Calculations on Cl4Cs2F2Re (space group C2/m) with r2SCAN+rVV10 yield a mh* (∥ a) of 5.1 m0 and a b-axis hole effective mass of 14 m0.

With r2SCAN+rVV10, we obtain for CaGdCuTe3 (space group Cmcm) a m*h,∥c of 0.33 m0, a mh* (∥ a) of 1.0 m0 and a b-axis hole effective mass of 1.4 m0.